Calculated properties

## rocksalt silver chloride
r2SCAN results
volume of the conventional unit cell: 170.2 Å³
number of formula units Z: 4

## rhombohedral MgRh₃Ca₂ (space group R3̄m, no. 166)
PBEsol results
volume of the conventional unit cell (hexagonal axes, 18 atoms): 326.9 Å³

## monoclinic Pd₃NiY₄ (space group Pm, no. 6)
r2SCAN results
volume of the conventional unit cell (8 atoms): 173.8 Å³

## Nb4Ga2BC (space group P-31m)
SevenNet-l3i5 (machine-learned potential) results
volume of the conventional unit cell (24 atoms): 361.7 Å³

## MgSn3Zn2O6 (space group P4mm)
r2SCAN+rVV10 results
volume of the conventional unit cell: 200.7 Å³
number of atoms in the cell: 12

## tetragonal Rh₅MgCa₂B₂ (space group P4/mbm, no. 127)
r2SCAN results
volume of the conventional unit cell: 287.0 Å³
number of formula units Z: 2
volume per atom: 14.35 Å³

## tetragonal NbTaN (space group P4/nmm, no. 129)
LAK results
volume of the conventional unit cell: 81.29 Å³
number of formula units Z: 2
volume per atom: 13.55 Å³

## Cu3RuO4 (space group P-1)
r2SCANh results
volume of the conventional unit cell (8 atoms): 94.80 Å³

## tetragonal SnZnAgTi (space group P4mm, no. 99)
r2SCAN results
volume of the conventional unit cell: 71.64 Å³
number of formula units Z: 1

## tetragonal Ni₅AsTe₂ (space group I4/mmm, no. 139)
r2SCAN+rVV10 results
volume of the conventional unit cell (Z = 2): 257.6 Å³

## tetragonal Pb₂Fe (space group P4₂/mnm, no. 136)
HSE06 results
remark: not the ground state
volume of the conventional unit cell (Z = 2): 167.3 Å³

## tetragonal ordered MgSe₀.₂₅Te₀.₇₅ (space group P4̄m2, no. 115)
PET-OMAD-S (machine-learned potential) results
volume of the conventional unit cell (8 atoms): 251.1 Å³

## triclinic NbTe₂IBr (space group P1̄, no. 2)
HSE06+D3(BJ) results
volume of the conventional unit cell: 283.8 Å³
number of formula units Z: 2

## tetragonal Co₂ZrSi₂ (space group I4/mmm, no. 139)
PBEsol results
volume of the conventional unit cell: 131.4 Å³
number of atoms in the cell: 10

## Li3NbO4 (space group I4/mmm)
PET-OMat-S+D3(BJ) (machine-learned potential) results
volume of the conventional unit cell: 142.0 Å³
number of formula units Z: 2

## orthorhombic Al₆PAs₄Sb (space group Pmm2, no. 25)
GFN1-xTB (tight binding) results
volume of the conventional unit cell (12 atoms): 265.9 Å³